Simulation summary

Within BEEF-vdW, on RPBE's structures, the (10-10) face of Pt₄PbSb₃ (space group P6₃/mmc) (slab: large) is found to have a H adsorption energy (BEEF-vdW) of 0.00 eV. The (001) face of La₂Mn₂Si₂C (space group C2/m) was studied in BEEF-vdW, on RPBE's structures, where its H adsorption energy (BEEF-vdW) equals -0.35 eV, its N adsorption energy (BEEF-vdW) equals -0.64 eV and its ΔE_H* − ΔE_N* from BEEF-vdW equals 0.29 eV.